DFT results

When Na2PtS3 (space group C2/m, #12) is calculated with r2SCAN shifted to the HSE06 gap, the zero-frequency electronic refractive index is 2.75, the high-frequency dielectric constant is 7.56, the index of refraction at 589 nm is 3.25, the Δn(λ → ∞) is 0.319, the Δn(589 nm) is 0.585 and the direct optical absorption onset E_onset at 1 μm⁻¹ is 2.31 eV. When Li2Fe3VO8 (space group R-3m) is calculated with r2SCAN+U shifted to the HSE06 gap, the zero-frequency electronic refractive index is 2.37, the high-frequency dielectric constant is 5.64, the index of refraction at 589 nm is 2.77, the Δn(λ → ∞) is 0.251, the Δn(589 nm) is 0.561 and the direct optical absorption onset E_onset at 1 μm⁻¹ is 2.33 eV. We ran r2SCAN+rVV10 shifted to the HSE06 gap on PtAt2Br2 (space group Cmmm) and found that its zero-frequency electronic refractive index is 3.35, its high-frequency dielectric constant is 11.2, its index of refraction at 589 nm is 4.34, its Δn(λ → ∞) is 0.582, its Δn(589 nm) is 2.717 and its direct optical absorption onset E_onset at 1 μm⁻¹ is 0.99 eV. When GePO3F (space group P21/c, #14) is calculated with r2SCAN+rVV10 shifted to the HSE06 gap, the zero-frequency electronic refractive index is 1.69, the high-frequency dielectric constant is 2.86, the index of refraction at 589 nm is 1.71, the Δn(λ → ∞) is 0.045, the Δn(589 nm) is 0.051 and the Abbe value is 42. When RbAgNpCl6 (space group P-31c, #163) is calculated with r2SCAN+rVV10 shifted to the HSE06 gap, the zero-frequency electronic refractive index is 1.72, the high-frequency dielectric constant is 2.95, the index of refraction at 589 nm is 1.76, the Δn(λ → ∞) is 0.025, the Δn(589 nm) is 0.038 and the Abbe value is 18. We ran r2SCAN+rVV10 shifted to the HSE06 gap on C7H4CuNS2 (space group I-4, #82) and found that its zero-frequency electronic refractive index is 2.02, its high-frequency dielectric constant is 4.09, its index of refraction at 589 nm is 2.13, its Δn(λ → ∞) is 0.198, its Δn(589 nm) is 0.243 and its Abbe value is 12. When LiGdO2 (space group P21/c) is calculated with r2SCAN shifted to the HSE06 gap, the zero-frequency electronic refractive index is 1.87, the high-frequency dielectric constant is 3.48, the index of refraction at 589 nm is 1.90, the Δn(λ → ∞) is 0.027, the Δn(589 nm) is 0.030 and the Abbe value is 40. We ran r2SCAN shifted to the HSE06 gap on K3NaPd2F9 (space group P-3m1, #164) and found that its zero-frequency electronic refractive index is 2.19, its high-frequency dielectric constant is 4.78, its Δn(λ → ∞) is 0.866, its Δn(589 nm) is 2.814 and its direct optical absorption onset E_onset at 1 μm⁻¹ is 1.34 eV. When CaCrO(PO4) (space group C2/c, #15) is calculated with r2SCAN+U shifted to the HSE06 gap, the zero-frequency electronic refractive index is 1.82, the high-frequency dielectric constant is 3.32, the index of refraction at 589 nm is 1.85, the Δn(λ → ∞) is 0.160, the Δn(589 nm) is 0.178 and the Abbe value is 40. We ran r2SCAN+rVV10 shifted to the HSE06 gap on C10H14Cl2CoN2O2 (space group P-1, #2) and found that its zero-frequency electronic refractive index is 1.69, its high-frequency dielectric constant is 2.86, its index of refraction at 589 nm is 1.71, its Δn(λ → ∞) is 0.198, its Δn(589 nm) is 0.210 and its Abbe value is 46. We ran r2SCAN+U shifted to the HSE06 gap on Li2CeCoF8 (space group Cmmm, #65) and found that its zero-frequency electronic refractive index is 1.60, its high-frequency dielectric constant is 2.56, its index of refraction at 589 nm is 1.70, its Δn(λ → ∞) is 0.162, its Δn(589 nm) is 0.356 and its direct optical absorption onset E_onset at 1 μm⁻¹ is 2.30 eV. We ran r2SCAN+rVV10 shifted to the HSE06 gap on Cd7ZnTe8 (space group F-43m) and found that its zero-frequency electronic refractive index is 2.69, its high-frequency dielectric constant is 7.23, its index of refraction at 589 nm is 3.00, its direct optical absorption onset E_onset at 1 μm⁻¹ is 1.64 eV, its calculated onset energy in excess of the band gap Eg is 0.03 eV and its direct optical absorption onset E_onset at 10 μm⁻¹ is 2.86 eV.